Calculated properties

According to DFT-r2SCAN, Ga2Rh4MnV (space group P4/mmm) has a 4s orbital population per Ga atom (occupied states) of 1.2, a DOS-weighted average of E − E_F over occupied Ga 4s states of -7.63 eV, a 4p orbital population per Ga atom (occupied states) of 2.3 and a DOS-weighted average of E − E_F over occupied Ga 4p states of -4.12 eV.
According to DFT-r2SCAN, Sr3O6S (space group Cmc2_1) has a 3p orbital population per S atom (occupied states) of 1.2, a sulfur 3p band centre (filled states only, valence band top at zero) of -8.51 eV, a 2p orbital population per O atom (occupied states) of 5.1 and an oxygen 2p band centre (filled states only, valence band top at zero) of -3.57 eV.
According to DFT-r2SCAN, PuCe3Sr4N8 (space group R-3m) has a 5d orbital population per Ce atom (occupied states) of 1.7, a cerium 5d band centre (filled states only, valence band top at zero) of -2.30 eV, a 4f orbital population per Ce atom (occupied states) of 0.9, a cerium 4f band centre (filled states only, valence band top at zero) of -1.32 eV, a 6d orbital population per Pu atom (occupied states) of 1.7 and a plutonium 6d band centre (filled states only, valence band top at zero) of -2.36 eV.
According to DFT-r2SCAN, Sn3In4Ba2Ge (space group P-4m2) has a 5p orbital population per Ba atom (occupied states) of 6.0, a DOS-weighted average of E − E_F over occupied Ba 5p states of -14.62 eV, a 5s orbital population per In atom (occupied states) of 1.2, a DOS-weighted average of E − E_F over occupied In 5s states of -5.74 eV, a 5p orbital population per In atom (occupied states) of 2.1 and a DOS-weighted average of E − E_F over occupied In 5p states of -3.62 eV.
At the r2SCAN+rVV10 level, Bi4Pt3RhBa2 (space group P-4m2) shows a 5p orbital population per Ba atom (occupied states) of 6.0, a DOS-weighted average of E − E_F over occupied Ba 5p states of -13.74 eV, a 4d orbital population per Rh atom (occupied states) of 8.6, a DOS-weighted average of E − E_F over occupied Rh 4d states of -1.86 eV, a 5d orbital population per Pt atom (occupied states) of 9.2 and a DOS-weighted average of E − E_F over occupied Pt 5d states of -3.22 eV.
At the r2SCAN+rVV10 level, ScBi2Tl3Te6 (space group C2/m) shows a 3d orbital population per Sc atom (occupied states) of 1.6, a scandium 3d band centre (filled states only, valence band top at zero) of -2.28 eV, a 5s orbital population per Te atom (occupied states) of 1.8, a tellurium 5s band centre (filled states only, valence band top at zero) of -11.02 eV, a 5p orbital population per Te atom (occupied states) of 4.4 and a tellurium 5p band centre (filled states only, valence band top at zero) of -2.49 eV.
At the DFT-r2SCAN level, InZnSc3 (space group Cmcm) shows a 5p orbital population per In atom (occupied states) of 3.0 and a DOS-weighted average of E − E_F over occupied In 5p states of -2.25 eV.
According to r2SCAN+rVV10, Cs3U3NpS8 (space group R-3m) has a 5f orbital population per Np atom (occupied states) of 4.1, a DOS-weighted average of E − E_F over occupied Np 5f states of -1.17 eV, a 3p orbital population per S atom (occupied states) of 4.7 and a DOS-weighted average of E − E_F over occupied S 3p states of -3.71 eV.
According to r2SCAN+rVV10, Cs2AgCl3 (space group Pnma) has a 5p orbital population per Cs atom (occupied states) of 6.0, a cesium 5p band centre (filled states only, valence band top at zero) of -6.72 eV, a 4d orbital population per Ag atom (occupied states) of 9.9, a silver 4d band centre (filled states only, valence band top at zero) of -1.64 eV, a 3p orbital population per Cl atom (occupied states) of 5.7 and a chlorine 3p band centre (filled states only, valence band top at zero) of -1.71 eV.
According to r2SCAN+rVV10, Bi4RuBr2 (space group C2/m) has a 4p orbital population per Br atom (occupied states) of 5.4 and a bromine 4p band centre (filled states only, valence band top at zero) of -2.92 eV.
According to r2SCAN+U, PdNi3Ag3O8 (space group C2/m) has a 4d orbital population per Ag atom (occupied states) of 9.7, a DOS-weighted average of E − E_F over occupied Ag 4d states of -3.49 eV, a 3d orbital population per Ni atom (occupied states) of 8.1, a DOS-weighted average of E − E_F over occupied Ni 3d states of -3.67 eV, a 4d orbital population per Pd atom (occupied states) of 7.8 and a DOS-weighted average of E − E_F over occupied Pd 4d states of -4.40 eV.
At the DFT-r2SCAN level, In3CuPd2Mg3 (space group P-62m) shows a 4d orbital population per Pd atom (occupied states) of 9.5, a DOS-weighted average of E − E_F over occupied Pd 4d states of -3.05 eV, a 3d orbital population per Cu atom (occupied states) of 9.7, a DOS-weighted average of E − E_F over occupied Cu 3d states of -3.47 eV, a 5s orbital population per In atom (occupied states) of 1.4 and a DOS-weighted average of E − E_F over occupied In 5s states of -5.73 eV.
According to DFT-r2SCAN, CaTlIO6 (space group P-31c) has a 6s orbital population per Tl atom (occupied states) of 0.8, a thallium 6s band centre (filled states only, valence band top at zero) of -5.38 eV, a 6p orbital population per Tl atom (occupied states) of 0.7, a thallium 6p band centre (filled states only, valence band top at zero) of -3.19 eV, a 5p orbital population per I atom (occupied states) of 1.4 and an iodine 5p band centre (filled states only, valence band top at zero) of -5.73 eV.
According to DFT-r2SCAN, Sr2Ag3AuGa4 (space group P-4m2) has a 4p orbital population per Ga atom (occupied states) of 2.6 and a DOS-weighted average of E − E_F over occupied Ga 4p states of -2.50 eV.
According to r2SCAN+U, WPO5 (space group P2_12_12_1) has a 5d orbital population per W atom (occupied states) of 3.3, a tungsten 5d band centre (filled states only, valence band top at zero) of -5.69 eV, a 3p orbital population per P atom (occupied states) of 1.0, a phosphorus 3p band centre (filled states only, valence band top at zero) of -7.81 eV, a 2p orbital population per O atom (occupied states) of 4.8 and an oxygen 2p band centre (filled states only, valence band top at zero) of -5.46 eV.
At the DFT-r2SCAN level, MnMo5Nb6 (space group Immm) shows a 4d orbital population per Nb atom (occupied states) of 4.2, a DOS-weighted average of E − E_F over occupied Nb 4d states of -2.21 eV, a 4d orbital population per Mo atom (occupied states) of 5.3, a DOS-weighted average of E − E_F over occupied Mo 4d states of -2.09 eV, a 3d orbital population per Mn atom (occupied states) of 5.6 and a DOS-weighted average of E − E_F over occupied Mn 3d states of -2.57 eV.